Computed values

HSE06 gives hexagonal LiBe3AlC2H2 (P63mc) a calculated E_gap of 2.05 eV.
r2SCAN+SOC predicts that a neutral Pd-on-Ag antisite in PdAg2GaF6 (P-1) (30-atom cell) (remark: doubtful: the average over energy may be far from the value at the Fermi level itself, and can even change the other way) has a density of states within about 0.4 eV of the Fermi energy of 0.386 states/eV per atom.
r²SCAN gives rhombohedral LuCmN2 (R-3m) an absolute local spin moment on curium including SOC of 6.26 Bohr magnetons and a total spin moment (SOC included) of 6.82 μB per formula unit.
HSE06 + spin-orbit coupling predicts that free holes in tetragonal CsK2PdF5 (P4/mbm) (remark: The holes are so heavy that they may hop rather than move in bands, which the calculation assumes) has a thermopower at room temperature for a doping level of 1e+18 cm⁻³ of 799 μV K⁻¹, a thermopower at room temperature for a doping level of 1e+19 cm⁻³ of 600 μV K⁻¹, a thermopower at room temperature for a doping level of 1e+20 cm⁻³ of 402 μV K⁻¹ and a thermopower at room temperature for a doping level of 1e+21 cm⁻³ of 203 μV K⁻¹.
r²SCAN gives cubic Y12Co6Bi (Im-3) a Curie temperature of 199 K, a T_MFA of 342 K and a Curie–Weiss temperature of 342 K.
r²SCAN gives Ga5N4As (Imm2) (on the lattice of Al5N4As) a lowest ω_opt(Γ) (< 0 if imaginary) of 83.42 cm-1.
r²SCAN predicts that BaCa2Rh (Cmcm) has a product of resistivity and electron mean free path along the least favourable axis of 31.9 ×10⁻¹⁶ Ω m².
r²SCAN predicts that tetragonal CaCu2Al2 (I4/mmm) has a Cu quadrupolar coupling constant CQ (absolute value) of 6.15 MHz, a frequency of the uppermost Cu NQR line of 3.08 MHz, an Al-site Vzz of 0.74 ×10²¹ V/m², a ηQ(Al) of 0.00, an Al quadrupolar coupling constant CQ (absolute value) of 2.63 MHz and a frequency of the uppermost Al NQR line of 0.789 MHz.